[PBE] copper chromium diselenide [R3̄m]: cell volume (hexagonal axes) = 214.4 Å³, number of formula units Z = 3
[rVV10] Cu2MoBr6 [R-3] (remark: doubtful): cell volume V (hexagonal axes, 27 atoms) = 679.9 Å³
[BEEF-vdW] BaGd3Pt4 [Pmmn]: unit cell volume = 407.0 Å³, number of atoms in the cell = 16
[r²SCAN] La₂MgRuO₆ [P2₁/c]: unit-cell volume = 246.8 Å³, number of atoms in the cell = 20, volume per atom = 12.34 Å³
[r²SCAN] HfCoGa₂ [Cmcm]: cell volume (Z = 4) = 238.3 Å³
[PBE+D3(BJ)] tungsten triselenide [P4̄2₁m]: unit cell volume (Z = 4) = 470.7 Å³
[PBE] Mn2PdZn [P4/mmm]: unit cell volume (4 atoms) = 58.31 Å³, volume per atom = 14.58 Å³
[r²SCAN] Hf₃Pt₃CuInSn₂ [Imm2]: cell volume V (Z = 2) = 391.6 Å³, volume per atom = 19.58 Å³